Simulation summary

According to DFT (r2SCAN), La3ZnSi3 (space group Imm2, orthorhombic) has an energy above hull (E_hull) of 17 meV per atom, a cohesive energy Ec of 4.65 eV per atom, a total DOS at the Fermi energy of 0.43 per eV per atom, a bare electronic specific heat coefficient γ of 7.14 mJ/(mol K²) and a ρ of 5.48 g/cm³.
According to DFT (r2SCAN), SrPdZrS3 (space group P21/m, monoclinic) has an energy above hull (E_hull) of 24 meV per atom, a cohesive energy Ec of 5.14 eV per atom, a total DOS at the Fermi energy of 0.13 per eV per atom, a bare electronic specific heat coefficient γ of 1.80 mJ/(mol K²) and a ρ of 5.01 g/cm³.
According to DFT (r2SCAN), ordered In0.125Ga0.875N (space group Cm, monoclinic) has a vib. entropy (50 K) of 1.4 J/(mol K), a vib. entropy (100 K) of 7.4 J/(mol K), a vib. entropy (200 K) of 21.2 J/(mol K), a vib. entropy (298 K) of 33.8 J/(mol K), a vib. entropy (600 K) of 62.4 J/(mol K) and a vib. entropy (1000 K) of 86.4 J/(mol K).
At the DFT (r2SCAN) level, LaAuSn (space group F-43m, cubic) shows a vib. entropy (50 K) of 24.9 J/(mol K), a vib. entropy (100 K) of 61.5 J/(mol K), a vib. entropy (200 K) of 108.6 J/(mol K), a vib. entropy (298 K) of 137.4 J/(mol K), a vib. entropy (600 K) of 189.3 J/(mol K) and a vib. entropy (1000 K) of 227.4 J/(mol K).